Calculated properties

- Nb₄VW₃ [Cmmm]: r2SCAN volume of the conventional unit cell 263.8 Å³, number of formula units Z 2
- Cr₂Si [Cmcm]: r2SCAN volume of the conventional unit cell (96 atoms) 1216 Å³
- Cs2SnS3 [C2/m]: r2SCANh volume of the conventional unit cell (24 atoms) 890.6 Å³
- Au3TaSe4 [P-43m]: SCAN volume of the conventional unit cell 216.7 Å³, number of formula units Z 1
- O₅SbTa [P2₁/c]: r2SCAN volume of the conventional unit cell (Z = 4) 331.0 Å³, volume per atom 11.82 Å³
- AsSeY₂ [P4/mmm]: r2SCAN volume of the conventional unit cell (4 atoms) 96.88 Å³
- KPb₂Rb₃Zn₂ [Pm]: r2SCAN volume of the conventional unit cell 316.3 Å³, number of atoms in the cell 8
- GaAlB3N5 [R3m]: PBEsol volume of the conventional unit cell (hexagonal axes, 30 atoms) 234.8 Å³
- Al₄CoNi₂Rh [Pmmm]: SevenNet-l3i5 (machine-learned potential) volume of the conventional unit cell 100.2 Å³, number of atoms in the cell 8
- CdOs₂Sc₂Zr [P4/mmm]: r2SCAN volume of the conventional unit cell 111.9 Å³, number of formula units Z 1, volume per atom 18.65 Å³
- Al₂H₄P₄Zn [I4̄]: HSEsol volume of the conventional unit cell 358.6 Å³, number of formula units Z 2, volume per atom 16.30 Å³
- CoNi₄Pd₃ [P4/mmm]: MACE-MPA-0 (machine-learned potential) volume of the conventional unit cell (Z = 1) 101.9 Å³
- BiKS₂ [P3̄m1]: HSE06 volume of the conventional unit cell 110.2 Å³, number of atoms in the cell 4
- CGeSi₁₀ [P3m1]: AM05 volume of the conventional unit cell (Z = 1) 223.6 Å³, volume per atom 18.63 Å³
- Br₄CdTi₂ [C2/m]: PBEsol volume of the conventional unit cell 384.5 Å³, number of atoms in the cell 14
- InO₆ScW [P3̄1c]: vdW-DF3-opt1 volume of the conventional unit cell (18 atoms) 214.2 Å³
- Cu₆InY₁₂ [Im3̄]: r2SCAN volume of the conventional unit cell 966.0 Å³, number of formula units Z 2
- Ir₅Mg₂Pt₅Zn₈ [P4/mmm]: r2SCAN volume of the conventional unit cell 280.0 Å³, number of formula units Z 1, volume per atom 14.00 Å³
- IrAl2BiO8 [Cmmm]: SevenNet-l3i5 (machine-learned potential) volume of the conventional unit cell 262.3 Å³, number of formula units Z 2
- AgBr₈In₂Rb [P1̄]: SevenNet-0 (machine-learned potential) volume of the conventional unit cell 411.6 Å³, number of formula units Z 1
- Ge₄Ir [P3₁21]: r2SCAN volume of the conventional unit cell 262.7 Å³, number of atoms in the cell 15
- Ruddlesden–Popper CdCl₄Cs₂: PBE volume of the conventional unit cell 495.0 Å³, number of atoms in the cell 14, volume per atom 35.36 Å³
- Ga₂HgS₂ [P6̄m2]: r2SCAN+rVV10 volume of the conventional unit cell 118.0 Å³, number of formula units Z 1, volume per atom 23.60 Å³
- ZrTiMo2Si4 [Pmm2]: PBE volume of the conventional unit cell 126.7 Å³, number of formula units Z 1
- BaO₉SnSr₂Ti₂ [P3m1]: rigid-ion Morse (force field) volume of the conventional unit cell 191.2 Å³, number of formula units Z 1
- Al₈MoTi₃ [Imm2]: EAM (force field) volume of the conventional unit cell (Z = 2) 410.3 Å³, volume per atom 17.10 Å³
- O₇Pd₃Zn [R3̄]: PBE0 volume of the conventional unit cell (hexagonal axes, Z = 6) 775.5 Å³
- PdTl2 [I4/mcm]: r2SCAN volume of the conventional unit cell (Z = 4) 270.5 Å³
- O₅SSn [Pnma]: r2SCAN volume of the conventional unit cell 422.2 Å³, number of formula units Z 4, volume per atom 15.08 Å³
- SiSn [Cm]: LDA volume of the conventional unit cell (12 atoms) 315.5 Å³
- Mn₅Sc [Amm2]: r2SCAN volume of the conventional unit cell (Z = 2) 198.5 Å³
- LaCoNiGa5 [C2/m]: PBEsol volume of the conventional unit cell 527.0 Å³, number of formula units Z 4